Calculated properties

1. YAgZn (C2/m): r2SCAN volume 20.8 Å^3/atom
2. KNaCuF6 (P312): r2SCAN volume 15.9 Å^3/atom
3. anti-Ruddlesden-Popper Sr4Sb2O (I4/mmm): r²SCAN+rVV10 volume 30.3 Å^3/atom
4. HfSe3 (P21/m), -1% (001) biaxial strain: r²SCAN+D3(BJ) volume 23.2 Å^3/atom
5. Pt7Cu4 (P-1): MEAM (force field) volume 14.1 Å^3/atom
6. CdI2-type MnI2: BLYP (remark: it relaxed far from the starting structure) volume 65.4 Å^3/atom
7. Zn4HfSn3O12 (P-1): r2SCAN volume 11.1 Å^3/atom
8. RbZnPuF6 (Imma): r2SCAN volume 16.3 Å^3/atom
9. Sc15C19 (P4/mnc): r2SCAN volume 12.2 Å^3/atom
10. C2Si3 (Imma), 1.5 GPa: PET-MAD-S 1.6 (machine-learned potential) volume 11.9 Å^3/atom
11. Fe6PtPd (Cm): EAM (force field) volume 12.3 Å^3/atom
12. pyrite-type GeN2, under uniaxial strain of -3% in the [111] direction: PET-MAD-S 1.6 (machine-learned potential) volume 8.4 Å^3/atom
13. TiNbCAs (P-6m2): optB88-vdW volume 14.0 Å^3/atom
14. SrScBS4 (P21/m): r2SCAN volume 19.9 Å^3/atom
15. MgTiPd2 (Fm-3m): rSCAN volume 15.6 Å^3/atom
16. CaGa5Si3 (C2/m): r2SCAN volume 20.7 Å^3/atom